tetragonal Zn₂LiBO₄ (space group I4̄2m), neutral Li-site vacancy (VLi)
functional: r2SCAN
E_f(VX) for the least electronegative element X: 4.47 eV
change in net spin moment caused by a single vacancy: 0.00 μB